Simulation summary

largely disordered AlCd on an amorphous ZrO2 substrate was studied in DFT-r2SCAN (remark: a learned potential made the glass; this method failed its lab check), where its gate electrode EWF equals 3.530 eV.
Pt3Sr on amorphous Al2O3 was studied in DFT-r2SCAN (remark: a learned potential made the glass; this method failed a lab check: effective work function on HfO₂), where its gate electrode EWF equals 3.68 eV.
Within DFT-r2SCAN, LuTa on an amorphous HfSiO4 substrate (remark: a learned potential made the glass; this method failed a lab check: effective work function on HfO₂) is found to have a gate electrode EWF of 3.713 eV.
largely disordered MgRe on amorphous HfO2 was studied in DFT-r2SCAN (remark: a learned potential made the glass; this method failed its lab check), where its gate electrode EWF equals 3.557 eV.
Within DFT-r2SCAN, crystalline W3Cd on amorphous Al2O3 (remark: a learned potential made the glass; this method failed its lab check) is found to have a gate electrode EWF of 4.222 eV.
Within DFT-r2SCAN, PtTa on an amorphous SiO2 substrate (remark: a learned potential made the glass) is found to have a gate electrode EWF of 4.29 eV, a work function Φ of the detached electrode of 4.38 eV and a work per unit area to separate the interface without relaxation of 1.32 J m⁻².
crystalline MoNbN2 on an amorphous HfSiO4 substrate, with 7 O/nm² at the interface was studied in DFT-r2SCAN (remark: a learned potential made the glass; this method failed its lab check), where its gate electrode EWF equals 5.946 eV.
Within DFT-r2SCAN, IrSi3 on amorphous Al2O3 (remark: a learned potential made the glass; this method failed a lab check: effective work function on HfO₂) is found to have a gate electrode EWF of 4.13 eV.
crystalline WN on amorphous HfO2 with 4.5 O/nm² between them was studied in DFT-r2SCAN (remark: a learned potential made the glass; this method failed its lab check), where its gate electrode EWF equals 4.780 eV.
Within DFT-r2SCAN, crystalline Al on an amorphous HfO2 substrate, with 2 O/nm² at the interface (remark: a learned potential made the glass; this method failed its lab check) is found to have a gate electrode EWF of 3.653 eV.
crystalline Ti3MoN4 on an amorphous ZrO2 substrate, with 7 O/nm² at the interface was studied in DFT-r2SCAN (remark: a learned potential made the glass; this method failed its lab check), where its gate electrode EWF equals 5.088 eV.